Compound & Symmetry & Case & Functional & Calculated minimum direct band gap [eV] \\
\hline
SiSb$_{4}$Se$_{7}$ & P-3m1, trigonal & - & HSE06 & 0.306 \\
Ge$_{2}$As$_{2}$Te$_{5}$ & P-3m1, trigonal & - & B3LYP & 1.115 \\
HgGa$_{2}$Se$_{2}$Te$_{2}$ & C2, monoclinic & - & LDA & 0.562 \\
BeCd$_{4}$Se$_{3}$Te$_{2}$ & Imm2, orthorhombic & on the lattice of BeZn4Se3Te2 & HSE06 & 1.926 \\